Simulation summary

* ScAuSi (space group P-6m2): DFT (r2SCAN) unit cell volume (Z = 2) 106.0 Å³
* ZrAgGe2 (space group P4/nmm): HSE12s cell volume (Z = 2) 144.0 Å³
* TiVN2 (space group C2/m): hybrid DFT (HSE06) volume of the conventional unit cell (8 atoms) 70.79 Å³
* RbMgAsBrCl5 (space group P1): r2SCAN+SOC cell volume V (Z = 1) 276.1 Å³
* HgGaS2Cl (space group Pca2_1): r2SCAN+rVV10 unit cell volume (Z = 4) 489.8 Å³
* Cs5RbCl6 (space group P-3m1): DFT-PBEsol unit cell volume (12 atoms) 479.7 Å³
* Si5Ge2Sn3 (space group Imm2): N12 unit cell volume 481.7 Å³, number of atoms in the cell 20
* B2 PdAl: PET-OMat-S (machine-learned potential) volume of the unit cell 29.11 Å³, number of atoms in the cell 2, volume per atom 14.56 Å³
* LiMgHf2B6 (space group P2_1/m): DFT (r2SCAN) volume of the conventional unit cell 220.8 Å³, number of atoms in the cell 20
* Ni7Ga2O10 (space group Cm): r2SCAN+U conventional cell volume (152 atoms) 1452 Å³
* cubic BaSnO3: PBE+D3(BJ) cell volume V 73.70 Å³, number of atoms in the cell 5, volume per atom 14.74 Å³
* PdCu2 (space group Fd-3m): HSE12s cell volume 313.3 Å³, number of atoms in the cell 24
* Zr5Ge3B (space group P6_3/mcm): DFT (r2SCAN) unit cell volume (Z = 2) 324.7 Å³
* ScNiB3 (space group P-6m2): DFT (r2SCAN) unit cell volume (Z = 4) 186.2 Å³
* Cs6Lu8O12(O2)3 (space group P-1): r2SCAN0 unit cell volume 577.9 Å³, number of formula units Z 1
* NbWO5 (space group I4mm): DFT-PBE cell volume 261.7 Å³, number of formula units Z 2
* TaTiW2 (space group P4/mmm): DFT (r2SCAN) unit cell volume 65.49 Å³, number of atoms in the cell 4
* Bi2SbAsSeTe5 (space group Pm): PBE+D3(BJ) conventional cell volume (10 atoms) 305.4 Å³
* ZnAl2Te4 (space group C2/m): r2SCAN+rVV10 unit-cell volume 883.4 Å³, number of atoms in the cell 28, volume per atom 31.55 Å³
* NaCuAl2Te4 (space group I-4): r2SCAN+rVV10 cell volume V (16 atoms) 482.1 Å³
* Er2ZnSe4 (space group R-3m): DFT (r2SCAN) conventional cell volume (hexagonal axes) 3325 Å³, number of atoms in the cell 126, volume per atom 26.39 Å³
* V3Sb4 (space group C2/m): DFT (r2SCAN) conventional cell volume 298.1 Å³, number of formula units Z 2, volume per atom 21.29 Å³
* Nb3Mo2Ru (space group P4/mmm): DFT (r2SCAN) unit cell volume (Z = 1) 98.40 Å³
* ScSe2 (space group P-1): rVV10 unit-cell volume 154.8 Å³, number of atoms in the cell 6, volume per atom 25.80 Å³